DFT results

Within PBE, delafossite copper aluminum oxide (No. 166) is found to have a volume of the unit cell (hexagonal axes, Z = 3) of 123.1 Å³ and a volume per atom of 10.26 Å³. Within r2SCAN+D4, barium pentatitanate (BaTi5O11) (No. 14) is found to have a volume of the unit cell (68 atoms) of 800.4 Å³. BiCa4ClSe2 (No. 139) was studied in SCAN+rVV10, where its volume of the unit cell (Z = 2) equals 443.2 Å³. Within r2SCAN+rVV10, TlAg2SrCl8 (P2/m) is found to have a volume of the unit cell of 319.0 Å³ and a number of formula units Z of 1. manganese (Mn) (No. 225) was studied in MEAM (force field), where its volume of the unit cell (4 atoms) equals 50.07 Å³. Within SevenNet-l3i5+D3(BJ) (machine-learned potential), CdCs2O6Se2 (No. 166) is found to have a volume of the unit cell (hexagonal axes, Z = 3) of 630.3 Å³. Pd2W (No. 71) was studied in optPBE-vdW, where its volume of the unit cell (6 atoms) equals 91.79 Å³. InAl3Ga2Te3Se3 (Cm) was studied in rev-vdW-DF2, where its volume of the unit cell equals 699.2 Å³ and its number of atoms in the cell equals 24. Within HSE06, F4Hf4O9Zn3 (No. 146) is found to have a volume of the unit cell (hexagonal axes, Z = 3) of 707.4 Å³. In2P2TeZn (No. 31) was studied in r2SCAN+rVV10, where its volume of the unit cell (12 atoms) equals 315.4 Å³. BrCuS (No. 164) was studied in r2SCAN+rVV10, where its volume of the unit cell equals 120.0 Å³, its number of formula units Z equals 2 and its volume per atom equals 20.00 Å³. CaZrP2O8 (C2/m) was studied in r2SCAN+rVV10, where its volume of the unit cell equals 309.6 Å³ and its number of atoms in the cell equals 24.